| Crystal | Symmetry | System | Method | Remark | Result |
|---|---|---|---|---|---|
| Y7Cu3 | P63mc, No. 186 | - | DFT-r2SCAN | - | DOS(EF) 0.83 per eV per atom |
| Ge7Se | Cmcm, No. 63 | (010) surface | DFT-r2SCAN | - | γ_surf 0.07 J m-2 |
| Rb3Bi3NpS8 | R-3m, No. 166 | - | r²SCAN+rVV10 | - | calculated band gap 1.45 eV |
| LiSrAgGeS4 | I-4, No. 82 | - | DFT-HSE06 | - | calculated direct band gap 2.44 eV; calculated Eg (with SOC) 2.43 eV |
| RbGdS2 | R-3m, No. 166 | evaluated at temperature T = 600 K | r²SCAN+rVV10 | - | lattice thermal conductivity (kL) 2.0 W/m-K; isotopically pure lattice thermal conductivity 2.0 W/m-K; lattice thermal conductivity of a polycrystal with 100 nm grains 1.7 W/m-K; thermal diffusivity due to phonons 1.4 mm²/s; CV per unit volume 1.48 MJ/(m³ K); heat-capacity-weighted phonon–phonon linewidth in per cent of frequency 3.8 |
| Be3HgTe4 | P-43m, No. 215 | (110) in-plane biaxial strain of +3% | DFT-PBEsol | doubtful | static relative permittivity 12.1 |
| monostrontium ruthenate | P63mc, No. 186 | - | DFT-r2SCAN | has imaginary modes | min. phonon freq. (imag. as negative) -157 cm-1 |
| RhPTe | Pca21, No. 29 | - | DFT-HSE06 | - | calculated band gap 1.07 eV |